DFT results

At the DFT (PBEsol) level, RbSnP (R3m) shows an elastic-constant Debye temperature TD of 227.1 K. At the HSE06 hybrid DFT level, ZrTa (P4/nmm) shows an elastic-constant Debye temperature TD of 272.6 K. At the DFT (PBEsol) level, Cs2PtIClBr2 (Pm) shows an elastic-constant Debye temperature TD of 107.7 K. According to DFT (PBEsol), VMnCoNi (Pmmm) (remark: doubtful) has an elastic-constant Debye temperature TD of 569.6 K. At the r2SCAN meta-GGA level, LiCa2AgP2 (P-6m2) shows an elastic-constant Debye temperature TD of 410.0 K. According to PET-MAD-S 1.6 (machine-learned potential), LaLuNSeF (C2/m) has an elastic-constant Debye temperature TD of 257.5 K. According to DFT (PBEsol), Nb2MoAl7Co (Cm) has an elastic-constant Debye temperature TD of 507.4 K. According to DFT (PBEsol), CuY3N2S2 (P-4m2) has an elastic-constant Debye temperature TD of 180.6 K. At the DFT-LDA level, Sr6SnGeO2 (Fm-3m) shows an elastic-constant Debye temperature TD of 328.7 K. According to DFT (PBEsol), Rb2Co2NiS4 (Fmmm) has an elastic-constant Debye temperature TD of 190.5 K. At the DFT (PBEsol) level, Ta2Pd2GeSi (Pmc21) shows an elastic-constant Debye temperature TD of 338.8 K. At the DFT (PBEsol) level, YInGa2N4 (I-4) shows an elastic-constant Debye temperature TD of 407.2 K. According to DFT (PBEsol), SrZnBiH (P3m1) has an elastic-constant Debye temperature TD of 243.1 K. According to HSE06 hybrid DFT, Ba2Cu2Cd2Te5 (C2/m) has an elastic-constant Debye temperature TD of 166.6 K. At the HSE03 level, V2Al3Zn3 (C222) (remark: doubtful) shows an elastic-constant Debye temperature TD of 482.2 K. At the DFT (PBEsol) level, Cu2GeO2 (C2/c) shows an elastic-constant Debye temperature TD of 313.6 K. At the r2SCAN meta-GGA level, YIrP (P-6m2) shows an elastic-constant Debye temperature TD of 302.1 K. According to DFT (PBEsol), Mg5BeSSe5 (R3) has an elastic-constant Debye temperature TD of 274.0 K. According to DFT (PBEsol), Mg5STe4 (I-4m2) has an elastic-constant Debye temperature TD of 197.1 K. According to SevenNet-0 (machine-learned potential), SnGeC4Si2 (I-4) has an elastic-constant Debye temperature TD of 657.0 K.